Calculated properties

DFT-PBEsol gives LaO₂ [Amm2, No. 38] a conventional cell volume of 181.2 Å³ and a number of atoms in the cell of 12.

r²SCAN+D4 predicts that Y₂Al₂O₅Cl₂ [I4/mmm, No. 139] has a volume of the conventional unit cell (22 atoms) of 334.8 Å³.

MACE-MPA-0 (machine-learned potential) predicts that In₄AlP₃Sb₂ [I-4m2, No. 119] has a cell volume of 579.2 Å³ and a number of formula units Z of 2.

DFT-PBEsol gives Ca4Pd4ZnHg [C2/m] a cell volume of 426.4 Å³ and a number of formula units Z of 2.

DFT-PBEsol predicts that WTi₄ [C2/m, No. 12] has a unit cell volume of 162.3 Å³ and a number of atoms in the cell of 10.

DFT (r2SCAN) gives CaPtGe₃ [I4mm, No. 107] a unit cell volume of 198.2 Å³, a number of atoms in the cell of 10 and a volume per atom of 19.82 Å³.

r²SCAN+rVV10 gives CsZnCoTe₃ [C222₁, No. 20] a conventional cell volume of 786.5 Å³, a number of atoms in the cell of 24 and a volume per atom of 32.77 Å³.

DFT (LDA) predicts that ReNi8 [I4/mmm] has a cell volume V (Z = 2) of 188.8 Å³ and a volume per atom of 10.49 Å³.

DFT (r2SCAN) gives Ba₂Ni₅Si₄ [C2/m, No. 12] a conventional cell volume of 401.5 Å³, a number of formula units Z of 2 and a volume per atom of 18.25 Å³.

PET-OMat-S (machine-learned potential) gives MoBiF₆ [R-3, No. 148] (remark: doubtful: it relaxed to a cell whose proportions differ from the given one's by over 8%) a unit cell volume (hexagonal axes) of 465.7 Å³, a number of formula units Z of 3 and a volume per atom of 19.41 Å³.

PBE0 predicts that RbSbTe₂ [R3m, No. 160] has a conventional cell volume (hexagonal axes, Z = 3) of 447.0 Å³ and a volume per atom of 37.25 Å³.

hybrid DFT (HSE06) gives PtSe₂ (platinum diselenide) [P-3m1, No. 164] (remark: it relaxed far from the starting structure) a unit-cell volume (Z = 1) of 76.17 Å³.

DFT (LDA) gives rock-salt strontium sulfide a unit cell volume (Z = 4) of 205.6 Å³.

PBEsol+D3(BJ) gives KAuTe [P6₃/mmc, No. 194] a unit cell volume of 169.3 Å³, a number of atoms in the cell of 6 and a volume per atom of 28.22 Å³.

DFT (r2SCAN) gives Tl2Sn2TaO5 [Pc] a cell volume V of 1422 Å³ and a number of atoms in the cell of 80.

DFT (LDA) gives Al3GaN4 [P3m1] a cell volume (8 atoms) of 83.41 Å³.

hybrid DFT (HSE06) gives Sr4Al5Zn [Amm2] a conventional cell volume of 584.2 Å³ and a number of formula units Z of 2.

DFT (r2SCAN) gives Ca₂Sn₂SeS₃ [I4/mmm, No. 139] a unit cell volume of 395.1 Å³ and a number of formula units Z of 2.

DFT (r2SCAN) gives Li4MgN2 [R-3m] a unit cell volume (hexagonal axes) of 226.0 Å³, a number of formula units Z of 3 and a volume per atom of 10.76 Å³.

DFT (LDA) predicts that LaHgGa [P6₃/mmc, No. 194] has a cell volume (6 atoms) of 142.0 Å³.

DFT (LDA) gives Cu2ZnTiS4 [I-42m] a cell volume of 284.5 Å³ and a number of atoms in the cell of 16.

DFT (r2SCAN) gives Sc₂AsS [R-3m, No. 166] a volume of the conventional unit cell (hexagonal axes) of 229.9 Å³, a number of atoms in the cell of 12 and a volume per atom of 19.16 Å³.

PET-OMat-S (machine-learned potential) predicts that TiSiGe [Fdd2, No. 43] has a volume of the unit cell (Z = 8) of 364.1 Å³.

MACE-MPA-0 (machine-learned potential) gives zinc-blende titanium carbide a unit-cell volume (Z = 4) of 104.6 Å³.